Calculated properties

With Boltzmann equation in r2SCAN, we obtain for ordered CaZr0.25Ti0.75GeO5 (space group P-1, no. 2) a relative coherence contribution to the lattice thermal conductivity at 300 K (BTE, r2SCAN) of 32.43 %, a highest-to-lowest directional ratio of lattice thermal conductivity κ_l at 300 K obtained by solving the BTE with r2SCAN force constants of 1.29, a lattice contribution to the thermal conductivity along the least conducting axis at 300 K, calculated by solving the BTE with the r²SCAN functional of 2.46 W m⁻¹ K⁻¹, a mean relative phonon linewidth at 300 K (r2SCAN) of 3.7 % and an isotropic average of the lattice thermal conductivity tensor at 300 K (Boltzmann transport, r2SCAN meta-GGA) of 2.79 W m⁻¹ K⁻¹.
With r2SCAN+rVV10 shifted to the HSE06 gap, we obtain for K3ScSb2 (space group Ibam, no. 72) a refractive index n_a at 589 nm of 2.90, a refractive index n_b at 589 nm of 3.02 and a RI at 589 nm (along c) of 3.89.
With MN12-SX, we obtain for PdPtSi (space group P4/nmm, no. 129) a theoretical electronic band gap of 0.00 eV.
Calculations on the Ga2GeTe(001) surface (space group I-42d, no. 122) (terminated by half a layer of Ga over GeTe) with r2SCAN+rVV10 yield an outward shift δz of outer Ga atoms with respect to mid-slab of -1.24 Å.
Calculations on C12H14N2O2 (space group P-1, no. 2) with r2SCAN+rVV10 yield an electron density-of-states effective mass of 8.7 m_0, a conduction band effective density of states N_c at 300 K of 6.4e+20 per cm³, a spacing of the two lowest CBs of 0.06 eV, a hole effective mass of 6.1 m_0, a m_dh* of 9.7 m_0 and an effective density of states in the valence band at 300 K of 7.5e+20 per cm³.
Calculations on CaAlAs (space group I4/mmm, no. 139) with optB86b-vdW yield an electronic density of states near the Fermi level (within about 0.2 eV) of 0.520 states/eV per atom.
Calculations on Cr6US8 (space group R-3, no. 148) with r²SCAN yield an absolute local spin moment on Cr including SOC of 2.86 Bohr magnetons and an absolute local spin moment on U including SOC of 2.50 Bohr magnetons.
Calculations on Cu2CdGeS2Se2 (space group Fmm2) (-1.2% biaxial strain in the (001) plane) with PET-OMAD-S (machine-learned potential) yield a lowest zone-center optical phonon frequency (negative if imaginary) of 49.88 cm⁻¹.